xenotime YPO₄ by HSEsol → ΔHf -3.3 eV atom⁻¹
triclinic YMg₂O₂(PO₄) [No. 2] by r2SCAN+rVV10 → ΔHf -3.1 eV atom⁻¹
monoclinic SrSbAs [No. 11] by r2SCAN+rVV10 → ΔHf -0.9 eV atom⁻¹
monoclinic Na₂N₂C₂SO [No. 6] by MACE-MPA-0+D3(BJ) (machine-learned potential) → ΔHf -0.7 eV atom⁻¹
tetragonal Nb₆NiPd [No. 139] by r²SCAN → ΔHf -0.1 eV atom⁻¹
orthorhombic Zr₃MoW [No. 63] by r²SCAN → ΔHf 0.1 eV atom⁻¹
NiRuPt14 [Amm2] by r²SCAN → ΔHf 0.0 eV atom⁻¹
Zr2MoNi [P4/mmm] by r²SCAN → ΔHf -0.2 eV atom⁻¹
tetragonal SrRh₂Cu₄ [No. 139] by r²SCAN → ΔHf 0.0 eV atom⁻¹
monoclinic CrP₄ [No. 15] by HSE → ΔHf -0.3 eV atom⁻¹
orthorhombic CaNb₂O₄ [No. 35] by GGA-PBEsol → ΔHf -2.8 eV atom⁻¹
HfZrTaO6 [Cmmm] by AM05 (remark: doubtful: it includes the strain energy of another functional's geometry) → ΔHf -3.2 eV atom⁻¹